Crystal, Symmetry, System, Functional, Remark, Result
rhombohedral Au1 Cd1 Ni1 Sr1, R3m, -, MACE-MPA-0 (machine-learned potential), without LO-TO splitting, top zone-centre optical mode 162 1/cm
Mg2Cd4ZnTe7, R3m, -, HSE12s, -, "calculated direct gap Eg,dir 1.883 eV"
triclinic C20H14F4I2N2O4, P-1, -, r2SCAN+rVV10, -, elastic tensor component C44 9.4 GPa; elastic tensor component C55 7.1 GPa; elastic tensor component C66 5.9 GPa; elastic tensor component C14 0.8 GPa; elastic tensor component C15 0.5 GPa; elastic tensor component C16 -0.1 GPa
monoclinic Ag1 Ba1 Sc1 Se3, P21/m, "point defect V(Se), 2e (0.73, 0.25, 0.95), under optimal growth conditions for forming this defect", r2SCAN+rVV10 with HSE06 band edges, further charges may be stable, formation energy (EF = Eg/2) 1.94 eV
tetragonal Fe1 Mg1 Y2, P4/mmm, -, DFT (r2SCAN), -, Y magnetic moment -0.20 μ_B; Fe magnetic moment 2.76 μ_B
orthorhombic Li3 Np1 S4, Fmmm, -, hybrid DFT (HSE06), -, total magnetic moment per atom 0.25 μ_B/atom
Ti5VMn4, P4/mmm, -, DFT (r2SCAN), -, wavelength of the dip in R(λ) 480 nm; R_min at the reflectivity dip 44 %
monoclinic Fe2 K4 O5 (100), P21/c, "top layer K, then O, from the bulk band edges", r2SCAN+U, -, surface ionization potential (IP) 3.53 eV
monoclinic H1 La1 S1 Te1, Pm, -, DFT (r2SCAN), -, average volume per atom 26.6 Å3/atom
melt-quenched amorphous Ge27As22Se51 (at.%), -, -, r2SCAN+rVV10, a learned potential made the glass, harmonic specific heat at 100 K 0.220 kJ/(kg K); harmonic specific heat at 150 K 0.266 kJ/(kg K); harmonic specific heat at 200 K 0.289 kJ/(kg K); harmonic specific heat at 250 K 0.301 kJ/(kg K); harmonic specific heat at room temperature 0.309 kJ/(kg K); harmonic specific heat at 400 K 0.316 kJ/(kg K)
Sr3Pt2Si4, C2/m, -, DFT (r2SCAN), -, bulk modulus B 78 GPa
Mn3(AsO4)2, P21/c, -, r2SCAN+U, -, electron effective mass mn* (density of states) 0.24 m_0; 300 K effective density of conduction-band states NC 3e+18 cm⁻³; gap to the next-higher conduction band in the same spin channel 1.85 eV; ΔE from CBM to opposite-spin CBM 0.22 eV; effective mass of holes 3.8 m_0; hole density-of-states effective mass 5.6 m_0
Cd2Sn2SbAs3, C2, -, r2SCAN+rVV10, -, average phonon frequency 134 1/cm; Debye temperature θD from the average phonon frequency 258 K; widest phononic band gap 0 1/cm; zero-point vibrational energy 25.0 meV per atom; specific isochoric heat capacity cv at T = 298 K 0.236 kJ/(kg K)
rhombohedral Ge5 S1 Se3 Te1, R3m, -, vdW-DF-C09, doubtful: it includes the strain energy of another functional's geometry, heat of formation -0.28 eV/atom
orthorhombic Cu2 Mg1 S3 Se1 Si1, Pmn21, -, r2SCAN+rVV10, -, heat of formation -0.79 eV/atom
hexagonal Ca3 Ga3 Ge2 Rh1 (10-10), P-62m, 11.9 Å thin film, optB88-vdW, -, work function φ 2.58 eV
triclinic F2 N2 O4 Xe1, P-1, -, HSE06+D3(BJ), -, bulk modulus B 8 GPa
hexagonal Cd1 Na2 Sn1, P63/mmc, holes, r2SCAN + spin-orbit coupling, "The undoped crystal's own electrons and holes change the coefficient by 10 μV/K or more up to 10²⁰ per cm³ at 300 K, up to 10²⁰ at 600 K and up to 10²⁰ at 900 K, and the second set's often at heavier doping and lower temperature too. Those values, of which some even have their sign reversed, hang on the overlap, and on giving electrons and holes the same relaxation time. r2SCAN can close a real gap", 600 K Seebeck coefficient when doped to 1e+18 carriers per cubic centimeter 2 uV/K; 600 K Seebeck coefficient when doped to 1e+19 carriers per cubic centimeter 4 uV/K; 600 K Seebeck coefficient when doped to 1e+20 carriers per cubic centimeter 23 uV/K; 600 K Seebeck coefficient when doped to 1e+21 carriers per cubic centimeter 53 uV/K
monoclinic ordered AuIn0.5Ga0.5, P21/m, -, r2SCAN+rVV10, -, average volume per atom 19.1 Å3/atom
Pd2PtSb4, C2/m, -, DFT (r2SCAN), -, Fermi-level density of states g(EF) in the presence of SOC 0.36 per eV per atom
ScVTe2O8, P21/c, -, r2SCAN+rVV10, -, electron occupation of the 3d subshell per scandium atom 1.1; normalized first moment of the occupied Sc 3d projected density of states about the VBM -2.91 eV; electron occupation of the 3d subshell per vanadium atom 2.9; normalized first moment of the occupied V 3d projected density of states about the VBM -3.21 eV; electron occupation of the 5s subshell per tellurium atom 1.4; normalized first moment of the occupied Te 5s projected density of states about the VBM -7.83 eV
tetragonal La2 Mg1 Rh3 Si4, P-4m2, -, DFT (r2SCAN), -, Bader partial charge averaged over La sites 1.55 e; Bader partial charge averaged over Mg sites 1.55 e; Bader partial charge averaged over Rh sites -1.30 e; Bader partial charge averaged over Si sites -0.19 e
LiSiF5, C2/c, "neutral Si vacancy, Si-rich", r2SCAN+rVV10, -, formation enthalpy 17.65 eV
monoclinic Ca8 Pt2 Si1, Cm, -, DFT (r2SCAN), -, Fermi-level density of states g(EF) in the presence of SOC 0.47 per eV per atom; atomisation energy per atom including spin-orbit effects 3.37 eV/atom